First-principles data

L21 ScCu₂In was studied in PET-OMAD-S (machine-learned potential), where its frequency of the lowest Γ-point optical mode (negative values denote imaginary frequencies) equals 118.6 cm⁻¹, its directionally averaged linear coefficient of thermal expansion (CTE) at 300 K equals 16.66 ×10⁻⁶ K⁻¹, its overall Grueneisen parameter (T = 300 K) equals 2.015, its Cp (300 K) equals 98.12 J/(mol K) and its entropy (298.15 K) equals 146.64 J/(mol K).
Within PBEsol, harmonic, at constant volume, InGe₇ in P4̄3m (element: In) is found to have a vibrational heat capacity at 298 K from PBEsol harmonic phonon calculations of 188.0 J/(mol K).
BaMgSi in Pnma was studied in r²SCAN, harmonic, at constant volume, where its harmonic heat capacity CV at 298 K (r2SCAN) equals 70.5 J/(mol K).
Within DFT-PBEsol, aluminum (Al) in Fm3̄m (at 2.5 GPa) is found to have a directionally averaged linear coefficient of thermal expansion (CTE) at 300 K of 16.55 ×10⁻⁶ K⁻¹, an overall Grueneisen parameter (T = 300 K) of 1.935, a Cp (300 K) of 23.40 J/(mol K) and an entropy (298.15 K) of 25.57 J/(mol K). Experiment gives Al (Fm-3m) at ambient pressure a linear thermal expansion coefficient of 23.8 10⁻⁶/K (mean value), a Grüneisen parameter of 2.17 (298 K, from thermal expansion data) and a standard entropy of 28.3 J/(mol K) (298.15 K). Experiment gives Al (fcc, Fm-3m) at ambient pressure a heat capacity of 24.3 J/(mol K) (298 K).